crystal; space group; method; result
full-Heusler TiFe2Ge; Fm-3m; LDA; "conventional cell volume 181.8 Å³; number of atoms in the cell 16; volume per atom 11.36 Å³"
cubic In1 Nb6 Tl1; Pm-3; PBEsol; "conventional cell volume 145.8 Å³; number of atoms in the cell 8"